Q: What does r2SCAN+U give for V3O5 (P2/c)?
A: The unit cell volume is 329.6 Å³, the number of atoms in the cell is 32 and the volume per atom is 10.30 Å³.

Task: estimate the DFT-r2SCAN result for orthorhombic AgCoF3 (No. 74).
Answer: unit cell volume 248.4 Å³, number of formula units Z 4 and volume per atom 12.42 Å³

Q: What does DFT-r2SCAN give for A15 Mo3Os?
A: The unit cell volume is 122.7 Å³ and the number of atoms in the cell is 8.

Q: What does PET-MAD-S 1.6 (machine-learned potential) give for tetragonal ordered ZnS0.75Se0.25 (No. 139)?
A: The unit cell volume (16 atoms) is 269.4 Å³ and the volume per atom is 16.84 Å³.

Task: estimate the DFT-PBEsol result for monoclinic BiIn2Sb (No. 11).
Answer: unit cell volume 226.0 Å³ and number of atoms in the cell 8

Q: What does DFT-r2SCAN give for orthorhombic Ge3La4O2SnY4 (No. 38)?
A: The unit cell volume is 701.5 Å³, the number of formula units Z is 2 and the volume per atom is 25.05 Å³.

Task: estimate the DFT-PBEsol result for tetragonal AsBaBiCu (No. 129).
Answer: unit cell volume 213.3 Å³, number of atoms in the cell 8 and volume per atom 26.66 Å³

Task: estimate the DFT-r2SCAN result for orthorhombic N3TaTh (No. 62).
Answer: unit cell volume (20 atoms) 262.0 Å³

Q: What does AM05 give for orthorhombic F3N3Pb2Zr2 (No. 47)?
A: The unit cell volume (10 atoms) is 148.0 Å³.

Task: estimate the DFT-PBE result for monoclinic BrMn2P (No. 8).
Answer: unit cell volume 159.3 Å³, number of formula units Z 2 and volume per atom 19.91 Å³

Q: What does DFT-HSE06 give for Li3Zn3Sb2As (Imm2)?
A: The unit cell volume is 361.3 Å³, the number of atoms in the cell is 18 and the volume per atom is 20.07 Å³.

Q: What does r2SCAN+rVV10 give for orthorhombic CsIn3Pb (No. 63)?
A: The unit cell volume (Z = 4) is 665.8 Å³ and the volume per atom is 33.29 Å³.

Q: What does DFT-r2SCAN give for tetragonal AgAl5Ni4 (No. 123)?
A: The unit cell volume is 126.1 Å³ and the number of atoms in the cell is 10.

Q: What does optB86b-vdW give for rhombohedral AsSnTe3 (No. 160)?
A: The unit cell volume (hexagonal axes) is 443.4 Å³ and the number of atoms in the cell is 15.

Q: What does DFT-r2SCAN give for monoclinic Ba2IrLaO6 (No. 12)?
A: The unit cell volume (20 atoms) is 315.6 Å³.

Task: estimate the PBE+U+D3(BJ) result for hexagonal ordered W0.5Mo0.5S2 (No. 187).
Answer: unit cell volume 104.2 Å³ and number of atoms in the cell 6